## Al2InGa2As5 (Cm)
hybrid DFT (HSE06) results
shortest distance from In to its first shell of neighbours: 2.600 Å
longest distance from In to its first shell of neighbours: 2.630 Å